1. hexagonal B₄MnV [P6/mmm, no. 191]: r2SCAN meta-GGA mean Bader charge (V) 1.34 e, mean Bader charge (Mn) 0.96 e, mean Bader charge (B) -0.57 e
2. rhombohedral BaH₁₀Sr₄ [R3̄m, no. 166]: r2SCAN meta-GGA mean Bader charge (Ba) 1.45 e, mean Bader charge (Sr) 1.53 e, mean Bader charge (H) -0.76 e
3. Hg2RhF8 [P-1]: r2SCAN meta-GGA mean Bader charge (Hg) 1.41 e, mean Bader charge (Rh) 2.04 e, mean Bader charge (F) -0.61 e
4. monoclinic AgMnTe₄ [C2/m, no. 12]: r²SCAN+rVV10 mean Bader charge (Ag) 0.11 e, mean Bader charge (Mn) 0.89 e, mean Bader charge (Te) -0.25 e